Calculated properties

Calculations on CoCaTeO6 [C2, No. 5] with r²SCAN+SOC yield a Co orbital magnetic moment (spin quantization axis along [1 0 −0.70]) of -0.006 Bohr magnetons and a Co orbital magnetic moment (spin quantization axis along [0.72 0 1]) of 0.043 Bohr magnetons.

With r²SCAN+rVV10, we obtain for the (010) surface of Cd3TeSe2 [Cc] a surface energy of 0.41 J m-2.

Calculations on Be4B6O12S [I-43m, No. 217] with DFT-r2SCAN yield a distance to the convex hull of 0.0 meV atom⁻¹, a cohesion energy of 6.51 eV/atom and a D_calc of 2.94 g/cm³.

Calculations on the (310) facet of Sn3La4 [I-43d, No. 220] with DFT-r2SCAN yield a surface energy of 0.95 J m-2.